DFT results

[r2SCAN] Y2Pt6ZnB in #166: C_abs/V of a small sphere in water (400–700 nm) = 14 μm²/μm³, C_abs/V of a small sphere in water (700–1350 nm) = 5.1 μm²/μm³
[r2SCAN] Ga2TaSbO8 in #65: highest phonon frequency ω_max = 847 cm-1, centroid of the phonon DOS = 389 cm-1, Debye characteristic temperature from the first moment of the phonon spectrum = 746 K, largest frequency gap in the phonon band structure = 0 cm-1, energy of zero-point lattice vibrations = 72.4 meV per atom, mass-specific isochoric heat capacity at 298 K = 0.386 kJ/(kg K)
[r2SCAN+rVV10] KTe6 in C2/c: g(EF) = 0.13 per eV per atom
[r2SCAN] Na3NbS2Se2 in #35 (remark: doubtful): hole effective mass (harmonic mean over directions) = 4.593 m_e